DFT results

According to r2SCAN+U, barium manganite (BaMnO3) in #99 has a unit cell volume (Z = 1) of 62.60 Å³ and a volume per atom of 12.52 Å³.

At the PBEsol level, MgLaYO4 in #39 shows a unit cell volume (28 atoms) of 359.5 Å³.

At the PBE level, Hf2Ti2Mn5Ni3 in P63/mmc shows a unit cell volume (Z = 2) of 320.2 Å³.

At the r2SCAN level, La3In5 in Cmcm shows a unit cell volume of 947.2 Å³ and a number of atoms in the cell of 32.

At the RPBE level, ordered Si0.5Ge0.5O2 in #20 shows a unit cell volume (24 atoms) of 360.0 Å³.

According to r2SCAN+rVV10, SrCaTi2O6 in #31 has a unit cell volume of 229.4 Å³, a number of atoms in the cell of 20 and a volume per atom of 11.47 Å³.

At the HSE06 level, Ta2CrGe3C6 in P3m1 shows a unit cell volume (12 atoms) of 152.1 Å³.

According to MACE-MPA-0 (machine-learned potential), In2Al3As5 in #166 has a unit cell volume (hexagonal axes) of 612.4 Å³ and a number of formula units Z of 3.

At the PBEsol level, YCoSi2 in #63 shows a unit cell volume of 249.1 Å³ and a number of formula units Z of 4.

According to HSE06, Ti6CrMnIr4 in Amm2 has a unit cell volume of 340.1 Å³, a number of atoms in the cell of 24 and a volume per atom of 14.17 Å³.

At the r2SCAN level, α-calcium silicon nitride shows a unit cell volume (64 atoms) of 771.8 Å³ and a volume per atom of 12.06 Å³.

At the r2SCAN level, Ti4BN2 in #63 shows a unit cell volume of 307.4 Å³ and a number of atoms in the cell of 28.

According to r2SCAN, Ag2AuSb in I4/mmm has a unit cell volume of 155.3 Å³ and a number of atoms in the cell of 8.

At the r2SCAN level, TlAg3O3 in #12 shows a unit cell volume (Z = 4) of 455.3 Å³.

At the PBE level, Sc4InAl2N7 in #160 shows a unit cell volume (hexagonal axes, Z = 3) of 457.0 Å³.

According to r2SCAN, CeZr3O8 in #221 has a unit cell volume of 138.8 Å³, a number of atoms in the cell of 12 and a volume per atom of 11.56 Å³.